| Crystal | Symmetry | System | Method | Mean nearest-neighbour (NN) spacing [Å] | Na-site bond distance averaged over the first neighbor shell [Å] |
|---|---|---|---|---|---|
| disodium selenide | #63 | same cell size and shape as Ag2Se | PBEsol | 2.787 | 2.984 |